crystal	space group	case	method	result
Ti5AlSb2	#140	-	DFT (r2SCAN)	cell volume per atom 18 Å3/atom
C10H8I2N2Pt	#15	under 2 GPa	TM	calculated energy band gap 1.6 eV
Zr2C	#164	(01-13) surface	DFT (r2SCAN)	surface energy σ 1.8 J/m2
W8NbMo	P-1	-	PET-OMAD-S (machine-learned potential)	lowest zone-center optical phonon frequency (negative if imaginary) 132.1 cm-1